DFT results

Formula	Symmetry	Case	Functional	n_film(193 nm)	Imaginary part of the film's refractive index at 193 nm
Hf₃CN	R3m, no. 160	gap: HSE06, wavelength: 193, period: 100, width: 30, height: 150	PBEsol, with independent particles	2.12	1.78